r2SCAN gives Sc2Cu5Ga3 in Cmc21 a shear modulus of 42 GPa and a Young's modulus of 113 GPa. r2SCAN+rVV10 predicts that Ga4GeSb2Te in I-42m has a shear modulus of 34 GPa and a Young's modulus of 85 GPa. r2SCAN predicts that In4Ge in C2/m, no. 12 has a shear modulus of 7.9 GPa, a Young's modulus of 22.3 GPa, a Poisson ratio of 0.42, a density of 7.01 g/cm³, a hydrostatic bulk modulus of 43.6 GPa and a universal anisotropy index of 1.5. r2SCAN gives MoCoRu2 in P4/mmm, no. 123 a shear modulus of 142 GPa, a Young's modulus of 361 GPa, a Poisson ratio of 0.27, a density of 11.2 g/cm³, a hydrostatic bulk modulus of 262 GPa and a universal anisotropy index of 0.98. r2SCAN predicts that Ba6PdAg5 in Cmmm, no. 65 has a shear modulus of 11.8 GPa, a Young's modulus of 31.1 GPa, a Poisson ratio of 0.31, a density of 6.18 g/cm³, a hydrostatic bulk modulus of 27.6 GPa and a universal anisotropy index of 0.03. r2SCAN gives V3NiP4 in Pm, no. 6 a shear modulus of 103 GPa, a Young's modulus of 244 GPa, a Poisson ratio of 0.18, a density of 5.26 g/cm³, a hydrostatic bulk modulus of 124 GPa and a universal anisotropy index of 0.48. r2SCAN predicts that CuBe2GaS4 in I-42m, no. 121 has a shear modulus of 52 GPa and a Young's modulus of 131 GPa. r2SCAN gives BaRu2P2 in I4/mmm a shear modulus of 52.3 GPa, a Young's modulus of 133 GPa, a Poisson ratio of 0.27, a density of 6.69 g/cm³, a hydrostatic bulk modulus of 90.3 GPa and a universal anisotropy index of 1.5.